{"compound": "YAs3O9", "space_group": "Cc", "method": "r2SCAN", "formation energy from the elements [eV atom⁻¹]": -1.8}
{"compound": "ScZr3Al8", "space_group": "R3m", "method": "r2SCAN", "formation energy from the elements [eV atom⁻¹]": -0.6}
{"compound": "Rb2PdH6", "space_group": "Fm-3m", "method": "LDA", "formation energy from the elements [eV atom⁻¹]": -0.4}
{"compound": "Tb4Mg3Co2", "space_group": "P2/m", "method": "r2SCAN", "formation energy from the elements [eV atom⁻¹]": -0.1}
{"compound": "In2GaP2Sb", "space_group": "I-4m2", "method": "PET-OMat-S (machine-learned potential)", "formation energy from the elements [eV atom⁻¹]": -0.2}
{"compound": "CaZnTi2O6", "space_group": "C2/c", "method": "r2SCAN", "formation energy from the elements [eV atom⁻¹]": -3.0}
{"compound": "In2Al2NSb3", "space_group": "R3m", "method": "HSE06", "formation energy from the elements [eV atom⁻¹]": 0.1}
{"compound": "RbSeH", "space_group": "P21/m", "method": "r2SCAN+rVV10", "formation energy from the elements [eV atom⁻¹]": -0.8}
{"compound": "Al2TeS2", "space_group": "I4_1md", "method": "r2SCAN", "formation energy from the elements [eV atom⁻¹]": -1.0}
{"compound": "MgZnCdSeTe2", "space_group": "C2", "method": "r2SCAN+D3(BJ)", "remark": "doubtful: it includes the strain energy of another functional's geometry", "formation energy from the elements [eV atom⁻¹]": -0.8}
{"compound": "V3MnFe", "space_group": "C2/m", "method": "r2SCAN", "formation energy from the elements [eV atom⁻¹]": 0.0}
{"compound": "RhVS4", "space_group": "Cm", "method": "r2SCAN+rVV10", "formation energy from the elements [eV atom⁻¹]": -0.8}
{"compound": "Ca3Ni2Ge4", "space_group": "C2/m", "method": "r2SCAN", "formation energy from the elements [eV atom⁻¹]": -0.6}
{"compound": "Ta2Mn3Fe", "space_group": "R-3m", "method": "r2SCAN", "formation energy from the elements [eV atom⁻¹]": -0.1}
{"compound": "Cs4Ce3NdS8", "space_group": "R-3m", "method": "r2SCAN+rVV10", "formation energy from the elements [eV atom⁻¹]": -2.1}
{"compound": "HfZr2MoN4", "space_group": "Pmmm", "method": "GAM", "formation energy from the elements [eV atom⁻¹]": -0.7}
{"compound": "Ba2Pt4GaGe3", "space_group": "P-4m2", "method": "r2SCAN", "formation energy from the elements [eV atom⁻¹]": -0.8}
{"compound": "Sc4RhSb", "space_group": "P2_1/m", "method": "r2SCAN", "formation energy from the elements [eV atom⁻¹]": -0.7}
{"compound": "Tl2BiP2S7", "space_group": "C2/c", "method": "r2SCAN+rVV10", "formation energy from the elements [eV atom⁻¹]": -0.5}
{"compound": "Ba3S4I2", "space_group": "C2/m", "method": "r2SCAN+rVV10", "formation energy from the elements [eV atom⁻¹]": -1.8}
{"compound": "K5SiP3", "space_group": "Pnma", "method": "r2SCAN+rVV10", "formation energy from the elements [eV atom⁻¹]": -0.6}
{"compound": "ScNb2B6", "space_group": "P6/mmm", "method": "r2SCAN+rVV10", "formation energy from the elements [eV atom⁻¹]": -0.9}
{"compound": "Zr2Ni4GaSb", "space_group": "P-3m1", "method": "MACE-MPA-0 (machine-learned potential)", "formation energy from the elements [eV atom⁻¹]": -0.6}
{"compound": "NaBaZrF7", "space_group": "Pnma", "method": "r2SCAN", "formation energy from the elements [eV atom⁻¹]": -4.0}